{"formula": "Nb", "xc": "WC", "unit-cell volume [Å³]": 35.39, "number of atoms in the cell": 2}
{"formula": "Ti2CSb", "sg": "No. 194", "xc": "PBEsol", "unit-cell volume (8 atoms) [Å³]": 116.3}